DFT results

Ti-Ag-Zn compound Ti2AgZn3 (P4/mmm, No. 123)
functional: r2SCAN
unit-cell volume: 92.70 Å³
number of atoms in the cell: 6
volume per atom: 15.45 Å³

SrMnGeO5 (Pnnm)
functional: r2SCAN+U
unit-cell volume (32 atoms): 425.3 Å³

cobalt tantalum oxide CoTaO4 (I4_1md, No. 109)
functional: r2SCAN+U
unit-cell volume (Z = 4): 262.1 Å³
volume per atom: 10.92 Å³

hexagonal AlYO3 (P6_3/mmc, No. 194)
functional: r2SCAN
unit-cell volume: 117.5 Å³
number of atoms in the cell: 10
volume per atom: 11.75 Å³

orthorhombic NiMo2B2
functional: PBEsol
unit-cell volume: 100.9 Å³
number of atoms in the cell: 10

Ge3Si5C5Sn3 (R3m, No. 160)
functional: PET-OMat-S (machine-learned potential)
unit-cell volume (hexagonal axes, 48 atoms): 798.1 Å³
volume per atom: 16.63 Å³

Mg2Pt (Fddd)
functional: PBE
unit-cell volume: 919.7 Å³
number of formula units Z: 16

Ge3Si4C3 (Cm, No. 8)
functional: PBEsol
unit-cell volume (20 atoms): 282.3 Å³
volume per atom: 14.12 Å³